1. SrFe2P2 (I4/mmm): DFT (PBEsol) mean linear thermal expansion coefficient at 300 K 10.02 10⁻⁶/K, mean Grüneisen parameter at 300 K 1.119, heat capacity at constant pressure at 300 K 110.15 J/(mol K), entropy at 298.15 K 122.50 J/(mol K)
2. RhAl7 (P4/mmm, #123): PBEsol+DMFT electronic heat capacity coefficient γ 6.352 mJ/(mol K²)
3. AgIn2:Al (4 Al_In per 16 In sites): r2SCAN meta-GGA volume change on forming from the elements -1.67 %, heat of formation 0.0126 eV/atom, energy above competing phases 0.051 eV/atom
4. C8H6O6Pb (P-1, #2): r2SCAN+rVV10 isochoric heat capacity (50 K) 50 J/(mol K), isochoric heat capacity (100 K) 105 J/(mol K), isochoric heat capacity (200 K) 176 J/(mol K), isochoric heat capacity (298 K) 233 J/(mol K), isochoric heat capacity (600 K) 357 J/(mol K), isochoric heat capacity (1000 K) 430 J/(mol K)
5. SrV2O5 (Pmmn, #59): r2SCAN+U vibrational entropy (50 K) 8.8 J/(mol K), vibrational entropy (100 K) 36.0 J/(mol K), vibrational entropy (200 K) 96.8 J/(mol K), vibrational entropy (298 K) 150.4 J/(mol K), vibrational entropy (600 K) 267.2 J/(mol K), vibrational entropy (1000 K) 364.0 J/(mol K)
6. CuInTe2 (Pmn21): r2SCAN+rVV10 vibrational entropy (50 K) 34.0 J/(mol K), vibrational entropy (100 K) 78.0 J/(mol K), vibrational entropy (200 K) 138.4 J/(mol K), vibrational entropy (298 K) 176.4 J/(mol K), vibrational entropy (600 K) 244.8 J/(mol K), vibrational entropy (1000 K) 295.6 J/(mol K); vs experimental value: CuInTe2 (I-42d): standard entropy 180.8 J/(mol K) (298 K, integrated from measured Cp, low-temperature calorimetry)
7. Nb6GeSb (Pm-3): PBEsol+DMFT electronic heat capacity coefficient γ 31.240 mJ/(mol K²)
8. ThPt3 (Pm-3m, #221): r2SCAN, harmonic ratio of the lowest phonon gap's upper edge to its lower (1 if there is no gap) by r2SCAN 1, zero-point energy by r2SCAN 18.5 meV per atom, vibrational entropy at 298 K by r2SCAN 178.8 J/(mol K)
9. NbWZr2S8 (P3m1, #156): PBEsol+DMFT electronic heat capacity coefficient γ 8.11 mJ/(mol K²)
10. CaPd2O4 (I41/a, #88): r2SCAN meta-GGA energy above hull 90 meV/atom, cohesive energy 4.41 eV/atom, states at Fermi level 0.52 per eV per atom, unenhanced Sommerfeld coefficient 8.61 mJ/(mol K²), density 6.19 g/cm³
11. Ge–Sb–Te–Se glass (50 at.% Ge, 5 at.% Sb, 18 at.% Te and 27 at.% Se): r2SCAN+rVV10 (remark: a learned potential made the glass) vibrational entropy at 300 K 5.03 k_B per atom, zero-point energy 24.6 meV/atom
12. Pd4Ni (I4/mmm, #139), uniaxial ε_[110] = +2%, ε⊥ = 0: PBEsol+DMFT electronic heat capacity coefficient γ 42.165 mJ/(mol K²)